Simulation summary

formula, space group, functional, λ, percentage of the electron-phonon coupling constant λ from the three lowest branches [%], superconducting critical temperature Tc [K], anisotropic superconducting transition temperature [K], γ (with electron-phonon mass enhancement) [mJ/(K² mol of formula units)], Fermi-level density of states g(EF) summed over spin [per eV per atom]
tetragonal SrZn11, #141, DFT-r2SCAN, 0.25, 8, 0.00, 0.00, 5.8, 0.16